| Crystal | Symmetry | Functional | Total spin moment [μB per formula unit] |
|---|---|---|---|
| Fe$_3$Rh | Fm$\bar{3}$m | PBEsol+SOC | 9.08 |
| tungsten(VI) oxide (WO$_3$) | Cc | r2SCAN+U | 0.00 |
| beta-sodium ferrite | - | DFT-r2SCAN | 0.00 |
| Li$_4$CrSbO$_6$ | C2 | r2SCAN+U | 0.00 |